First-principles data

compound & symmetry & theory & result \\
\hline
Zn$_3$SrBa$_2$F$_{12}$ & R-3m & DFT-r2SCAN & unsigned quadrupole coupling constant (QCC) of Sr 56.3 MHz; highest nuclear quadrupole resonance frequency of strontium 9.38 MHz; main component V$_{zz}$ of the EFG tensor at Zn 3.40 ×10²¹ V/m²; η of the EFG at Zn 0.27; unsigned quadrupole coupling constant (QCC) of Zn 10.0 MHz; highest nuclear quadrupole resonance frequency of zinc 2.97 MHz \\
Pt$_2$CuNa$_2$O$_6$ & C2/m & r²SCAN+U & unsigned quadrupole coupling constant (QCC) of Cu 115 MHz; highest nuclear quadrupole resonance frequency of copper 57.7 MHz \\
Cu$_2$ZrSc & P4/mmm & DFT-r2SCAN & unsigned quadrupole coupling constant (QCC) of Zr 10.3 MHz; highest nuclear quadrupole resonance frequency of zirconium 3.10 MHz; main component V$_{zz}$ of the EFG tensor at Cu 0.58 ×10²¹ V/m²; η of the EFG at Cu 0.00; unsigned quadrupole coupling constant (QCC) of Cu 3.08 MHz; highest nuclear quadrupole resonance frequency of copper 1.54 MHz \\
AlC3NS2Cl5 & P-1 & r²SCAN+rVV10 & unsigned quadrupole coupling constant (QCC) of N 4.27 MHz; highest nuclear quadrupole resonance frequency of nitrogen 3.26 MHz \\
HgBaO$_2$ & R-3m & DFT-r2SCAN & unsigned quadrupole coupling constant (QCC) of O 8.38 MHz; highest nuclear quadrupole resonance frequency of oxygen 2.51 MHz \\
Co$_5$Ca$_2$Ge$_4$ & Fmmm & DFT-r2SCAN & unsigned quadrupole coupling constant (QCC) of Ge 50.9 MHz; highest nuclear quadrupole resonance frequency of germanium 7.76 MHz \\
Ti2VNi & P4/mmm & DFT-r2SCAN & unsigned quadrupole coupling constant (QCC) of V 4.87 MHz; highest nuclear quadrupole resonance frequency of vanadium 1.04 MHz; main component V$_{zz}$ of the EFG tensor at Ni -2.16 ×10²¹ V/m²; η of the EFG at Ni 0.00; unsigned quadrupole coupling constant (QCC) of Ni 8.46 MHz; highest nuclear quadrupole resonance frequency of nickel 4.23 MHz \\
Cs$_2$SrSe$_2$O$_6$ & R-3m & DFT-r2SCAN & unsigned quadrupole coupling constant (QCC) of Sr 18.6 MHz; highest nuclear quadrupole resonance frequency of strontium 3.10 MHz; main component V$_{zz}$ of the EFG tensor at Se -32.8 ×10²¹ V/m²; η of the EFG at Se 0.00; main component V$_{zz}$ of the EFG tensor at O 13.5 ×10²¹ V/m²; η of the EFG at O 0.10 \\
ZnLa$_3$N & Pnma & r²SCAN+rVV10 & unsigned quadrupole coupling constant (QCC) of N 0.285 MHz; highest nuclear quadrupole resonance frequency of nitrogen 0.260 MHz \\
C$_{10}$H$_{10}$BrClN$_2$OS & P-1 & r²SCAN+rVV10 & unsigned quadrupole coupling constant (QCC) of S 34.1 MHz; highest nuclear quadrupole resonance frequency of sulfur 18.8 MHz; main component V$_{zz}$ of the EFG tensor at Br 73.8 ×10²¹ V/m²; η of the EFG at Br 0.07; unsigned quadrupole coupling constant (QCC) of Br 551 MHz; highest nuclear quadrupole resonance frequency of bromine 276 MHz \\
Sn$_3$Rh$_4$NiLa$_2$ & P-4m2 & DFT-r2SCAN & unsigned quadrupole coupling constant (QCC) of Ni 0.320 MHz; highest nuclear quadrupole resonance frequency of nickel 0.160 MHz \\
C$_5$H$_6$N$_4$OS & C2/c & r²SCAN+rVV10 & unsigned quadrupole coupling constant (QCC) of S 32.9 MHz; highest nuclear quadrupole resonance frequency of sulfur 18.3 MHz \\